First-principles data

Formula	Symmetry	Theory	Refractive index at 589 nm (at 38° from c)	Refractive index at 589 nm (at 48° from a)	Refractive index at 589 nm (along b)
GdAtCl2	C2/m	r2SCAN+rVV10 shifted to the HSE06 gap	1.84	1.97	1.97